DFT results

Formula  Theory  Work of separation [J/m²]  Work of adhesion (at most twice the metal's surface energy) [J/m²]  Contact angle [degrees]  Spacing [Å]
Ag(001) on ZrC(001) (rock salt structure)  r²SCAN+rVV10  1.57  1.57  78  2.43